- Hf$_{3}$Te$_{4}$ in #176: r2SCAN+rVV10 electric field gradient V$_{zz}$ at Hf 7.54 ×10²¹ V/m², (V$_{xx}$ − V$_{yy}$)/V$_{zz}$ at the Hf site 0.39, Hf quadrupolar coupling constant C$_{Q}$ (absolute value) 614 MHz, highest pure quadrupole resonance frequency of hafnium 130 MHz